First-principles data

Crystal; Space group; Theory; Incompressibility [GPa]
AlTi₂; P6₃/mmc, #194; r²SCAN; 122
Mg2GaBiO6; R3; MACE-MPA-0 (machine-learned potential); 151
Al₄Zn₃MgBa₂; P4̄m2, #115; r²SCAN; 49
Ba2CuGe2Si; Fmmm; r²SCAN; 54
CdSr₂O₂Br₂; C2/m, #12; MACE-MPA-0 (machine-learned potential); 39
Mo₂Sc₅; I4/mmm, #139; r²SCAN; 79
Al₅Ag; P1, #1; MACE-MPA-0 (machine-learned potential); 75
InCoPtSc; F4̄3m, #216; GAM; 114
FeYSr₂O₆; Fm3̄m, #225; r²SCAN; 155
Ca2CuGe3; P6/mmm; r²SCAN; 63
AlPd₂La; P6₃/mmc, #194; r²SCAN; 90
Y3Ni7Ga2; R-3m; r²SCAN; 134
Fe₂Nd₂Si₂C; C2/m, #12; r²SCAN; 92
Re₃CsO₆F₁₀; P1̄, #2; r²SCAN; 10
La₂CN₂O₂; P3̄m1, #164; PET-MAD-S 1.6 (machine-learned potential); 99
antifluorite K₂S; -; r2SCAN+rVV10; 21